DFT results

Fr3KCl4 (space group Cmmm) | r2SCAN+rVV10 | energy above hull (E_hull): 60 meV per atom | ρ: 4.33 g cm⁻³ | DFT+SOC formation energy: -2.213 eV atom⁻¹
C16H12N2S (space group P-1) | r2SCAN+rVV10 | energy above hull (E_hull): 233 meV per atom | cohesive energy of the solid: 5.23 eV atom⁻¹ | ρ: 1.41 g cm⁻³